Computed values

compound & symmetry & method & net magnetic moment [μB/formula unit] \\
\hline
SnEu$_2$S$_4$ & No. 55 & r2SCAN+rVV10 & 0.00 \\